Computed values

| compound | space group | method | energy above hull [meV/atom] | cohesive energy [eV/atom] | density [g/cm³] |
|---|---|---|---|---|---|
| C₁₆H₁₄N₄O₂ | P1̄ | r2SCAN+rVV10 | 262 | 5.09 | 1.45 |